Q: What does r2SCAN give for rhombohedral TlBe2(BO3)F2 [R32, no. 155] (remark: signs depend on the cell's orientation)?
A: The EO coefficient r11 is -0.54 pm/V and the EO coefficient r41 is 0.13 pm/V.

Task: estimate the r2SCAN and r2SCAN+rVV10 result for monoclinic ordered Mg0.5Cd0.5Te0.5Se0.5 [Cc, no. 9] (remark: signs depend on the cell's orientation).
Answer: EO coefficient r23 3.13 pm/V, EO coefficient r13 -3.07 pm/V, EO coefficient r42 2.85 pm/V, EO coefficient r51 -2.79 pm/V, EO coefficient r53 0.34 pm/V and EO coefficient r11 -0.33 pm/V

Q: What does r2SCAN give for monoclinic Ca2WO5 [C2, no. 5] (remark: signs depend on the cell's orientation)?
A: The EO coefficient r63 is -0.04 pm/V and the EO coefficient r41 is -0.01 pm/V.

Q: What does r2SCAN and r2SCAN+rVV10 give for Cd2Zn2Te3Se [C2] (remark: signs depend on the cell's orientation)?
A: The EO coefficient r32 is -3.46 pm/V, the EO coefficient r43 is -3.38 pm/V, the EO coefficient r61 is 3.33 pm/V, the EO coefficient r12 is 3.19 pm/V, the EO coefficient r41 is -2.55 pm/V and the EO coefficient r52 is -2.48 pm/V.

Q: What does r2SCAN give for BaAlGeH [P3m1] (remark: signs depend on the cell's orientation)?
A: The EO coefficient r33 is -7.37 pm/V, the EO coefficient r51 is -0.50 pm/V, the EO coefficient r22 is 0.44 pm/V and the EO coefficient r13 is -0.22 pm/V.

Task: estimate the r2SCAN result for triclinic BiTiNbO6 [P1, no. 1] (remark: signs depend on the cell's orientation).
Answer: EO coefficient r31 -1.03 pm/V, EO coefficient r61 0.84 pm/V, EO coefficient r21 0.47 pm/V, EO coefficient r33 -0.31 pm/V, EO coefficient r11 -0.10 pm/V and EO coefficient r41 -0.02 pm/V

Task: estimate the r2SCAN result for trigonal BiB2O4(OH) [P3_1, no. 144] (remark: signs depend on the cell's orientation).
Answer: EO coefficient r33 -7.16 pm/V, EO coefficient r13 -5.25 pm/V, EO coefficient r22 2.23 pm/V, EO coefficient r51 -1.40 pm/V, EO coefficient r11 -1.04 pm/V and EO coefficient r41 0.87 pm/V

Task: estimate the r2SCAN and r2SCAN+rVV10 result for tetragonal MgInAlSe4 [I-4, no. 82] (remark: signs depend on the cell's orientation).
Answer: EO coefficient r41 -3.39 pm/V, EO coefficient r63 -2.64 pm/V, EO coefficient r51 -0.29 pm/V and EO coefficient r13 -0.01 pm/V